First-principles data

Formula, Symmetry, Case, Method, Remark, Calculated band-gap energy [eV], experiment
Ruddlesden-Popper SrLa2Al2O7, I4/mmm, -, HSE06, -, 4.4, -
Mg6TiO8, Fm-3m, -, DSH, -, 7.7, -
MnPa4O10, I4/m, -, r2SCAN, -, 0.0, -
Ag2Sn3Se6, C2/m, -, HSE06, -, 0.0, -
SmAuPb, P6_3/mmc, -, HSE06, 4f levels left out, 0.0, -
In5Ga3Se8, Pm, at the lattice parameters of In5Ga3S8, HSE06, -, 1.0, -
ZnAlPSe, R3m, +2.4% biaxial strain in the (0001) plane, MN15-L, -, 2.4, -
Mn16SiC4, C2/m, -, r2SCAN, -, 0.0, -
RhNi3Pd2, P4/mmm, at the lattice parameters of RhPt3Pd2, r2SCAN, -, 0.0, -
Sn0.381Ge0.619O2, P42/mnm, random alloy, HSE06, -, 3.1, -
ZnLi2SiS4, Pmn2_1, -, B3LYP, -, 4.5, ZnLi2SiS4 (orthorhombic): band gap = 3.9 eV
Rb2KYbF6, P2_1/c, -, HSE06, -, 6.8, -
C32H34N2O2S2, P-1, -, DD-PBE0, -, 2.1, -
Fe2Ga2Ge3, I4/mmm, -, r2SCAN, -, 0.0, -
copper germanium telluride, Imm2, -, HSE06, -, 0.0, -
C16H20Br6N6O2Re, P-1, -, HSE06, -, 2.9, -